Values from experiment

[experimental] UBe13 (Fm-3c, NaZn13 type, low-temperature normal state, heavy fermion): Sommerfeld coefficient = 1100 mJ/(mol K²)
[experimental] Np: Sommerfeld coefficient = 14 mJ/(mol K²)
[experimental] In: Sommerfeld coefficient = 1.66 mJ/(mol K²)
[experimental] YbOs4Sb12 (Im-3, filled skutterudite): Sommerfeld coefficient = 37.1 mJ/(mol K²)
[experimental] Ta (normal state): Sommerfeld coefficient = 5.9 mJ/(mol K²)
[experimental] Pt (Fm-3m, fcc): Sommerfeld coefficient = 6.48 mJ/(mol K²)
[experimental] Mo0.274Re0.253Ru0.335Pd0.051Pt0.087 (hcp): Sommerfeld coefficient = 3.01 mJ/(mol K²)
[experimental] SrPd2Sb2 (P4/nmm, polycrystal, CaBe2Ge2 type, low-Tc (1.4 K) superconducting phase, minor impurity phase present): Sommerfeld coefficient = 13.1 mJ/(mol K²)